DFT results

Formula & Symmetry & Functional & Result \\
\hline
Cu2PtHf3 & P4/mmm & r2SCAN & crystal density 13.83 g/cm³; average nearest-neighbor distance ⟨dNN⟩ 2.803 Å; a-axis lattice constant 3.297 Å; lattice parameter c 9.472 Å; mean distance between the platinum site and the 14 closest atoms 3.033 Å \\
InAgBr4 & P-42c & r2SCAN+rVV10 & ab-plane hole mass 2.4 mₑ; hole mass parallel to the c-axis 2.9 mₑ \\
Zn2Ni8Sr5NaSi2 & P-3m1 & r2SCAN+rVV10 & magnetic moment per atom 0.00 μ_B/atom \\
Pm-3m FeCo (110) on top of Pnma LaGaO3 (100) & - & r2SCAN+rVV10 & closest atomic contact across the interface 2.00 Å; interface dipole potential 1.32 eV \\